Crystal; Space group; Functional; Result
tetragonal Sr₉CaSi₆; I4/m; r²SCAN; "α_s (opaque sample) 59 %; fraction of daylight transmitted by a 10-nm-thick film 26 %; spectral width of the hyperbolic regime 0.00 eV; mean imaginary dielectric constant ε₂ due to interband transitions at wavelengths of 800 to 2500 nm 7.3"
cubic La₄Si₃; I4̄3d; r²SCAN; "α_s (opaque sample) 51 %; fraction of daylight transmitted by a 10-nm-thick film 28 %; mean imaginary dielectric constant ε₂ due to interband transitions at wavelengths of 800 to 2500 nm 28"
tetragonal BaMg₄Sn₃; P4/mmm; r²SCAN; "α_s (opaque sample) 51 %; fraction of daylight transmitted by a 10-nm-thick film 15 %; spectral width of the hyperbolic regime 0.00 eV; mean imaginary dielectric constant ε₂ due to interband transitions at wavelengths of 800 to 2500 nm 6.3"
trigonal Ca₂IrC₂; P3̄m1; r²SCAN; "α_s (opaque sample) 60 %; fraction of daylight transmitted by a 10-nm-thick film 52 %; spectral width of the hyperbolic regime 0.00 eV; mean imaginary dielectric constant ε₂ due to interband transitions at wavelengths of 800 to 2500 nm 8.6"
orthorhombic SrAlSb; Pnma; r²SCAN+rVV10; "α_s (opaque sample) 58 %; fraction of daylight transmitted by a 10-nm-thick film 24 %; spectral width of the hyperbolic regime 0.06 eV; mean imaginary dielectric constant ε₂ due to interband transitions at wavelengths of 800 to 2500 nm 4.4"
tetragonal YIn₂F₄; I4/mmm; r²SCAN; "α_s (opaque sample) 40 %; spectral width of the hyperbolic regime 4.27 eV; mean imaginary dielectric constant ε₂ due to interband transitions at wavelengths of 800 to 2500 nm 5.5"
Ga2GePo; I-42d; r²SCAN+rVV10; "α_s (opaque sample) 56 %; fraction of daylight transmitted by a 10-nm-thick film 30 %; spectral width of the hyperbolic regime 0.00 eV; mean imaginary dielectric constant ε₂ due to interband transitions at wavelengths of 800 to 2500 nm 4.1"
hexagonal ScAuGe; P6̄2m; r²SCAN; "α_s (opaque sample) 48 %; fraction of daylight transmitted by a 10-nm-thick film 21 %; spectral width of the hyperbolic regime 0.00 eV; mean imaginary dielectric constant ε₂ due to interband transitions at wavelengths of 800 to 2500 nm 27"